First-principles data

Na2NpO3 (space group C2/m, no. 12) / r2SCAN / energy above hull 0.0 meV/atom / cohesive energy 5.17 eV/atom / density 6.46 g/cm³ / formation energy with spin-orbit coupling -2.666 eV/atom
LaNa2NpS4 (space group P2/m, no. 10) / r2SCAN / energy above hull 1 meV/atom / cohesive energy 4.81 eV/atom / density 4.59 g/cm³ / formation energy with spin-orbit coupling -2.004 eV/atom
Lu3NbO7 (space group P-1, no. 2) / r2SCAN / energy above hull 27 meV/atom / cohesive energy 7.17 eV/atom / density 8.69 g/cm³
Li3PmSe6Tb2 (space group C2/m, no. 12) / r2SCAN (remark: 4f levels left out) / energy above hull 1 meV/atom / density 5.58 g/cm³
AcH3O3 (space group P63/m, no. 176) / r2SCAN / energy above hull 0.0 meV/atom / cohesive energy 4.82 eV/atom / density 5.86 g/cm³ / formation energy with spin-orbit coupling -2.091 eV/atom
Br2Cl4Rb2W (space group I4/mmm, no. 139) / r2SCAN+U+rVV10 / energy above hull 0.0 meV/atom / density 4.18 g/cm³
KMn3AlO8 (space group Cm) / r2SCAN+U / energy above hull 0.0 meV/atom / density 4.42 g/cm³
CaNd2Po4 (space group P2/m, no. 10) / r2SCAN+rVV10 (remark: 4f levels left out) / energy above hull 38 meV/atom / density 7.22 g/cm³ / formation energy with spin-orbit coupling -1.320 eV/atom
Sr2MnHfO6 (space group I4/m) / r2SCAN+U / energy above hull 0.0 meV/atom / density 6.83 g/cm³ / formation energy with spin-orbit coupling -3.147 eV/atom
FrMgSbTe3 (space group P21/m, no. 11) / r2SCAN+rVV10 / energy above hull 17 meV/atom / density 5.23 g/cm³ / formation energy with spin-orbit coupling -0.749 eV/atom
F5FeSr (space group C2/c, no. 15) / r2SCAN+U / energy above hull 32 meV/atom / density 3.52 g/cm³
Li2Fe2O(PO4)2F (space group P1) / r2SCAN+U / energy above hull 56 meV/atom / density 3.41 g/cm³
SnGeO3 (space group R-3) / r2SCAN / energy above hull 62 meV/atom / cohesive energy 4.74 eV/atom / density 4.76 g/cm³ / formation energy with spin-orbit coupling -1.598 eV/atom
scheelite GeHfO4 / r2SCAN / energy above hull 0.0 meV/atom / cohesive energy 6.43 eV/atom / density 8.44 g/cm³ / formation energy with spin-orbit coupling -2.824 eV/atom
O8PuTh3 (space group R-3m, no. 166) / r2SCAN / energy above hull 12 meV/atom / cohesive energy 7.68 eV/atom / density 10.35 g/cm³ / formation energy with spin-orbit coupling -4.034 eV/atom
RbTlTcCl6 (space group P-31c) / r2SCAN+rVV10 / energy above hull 105 meV/atom / cohesive energy 3.36 eV/atom / density 3.69 g/cm³ / formation energy with spin-orbit coupling -1.368 eV/atom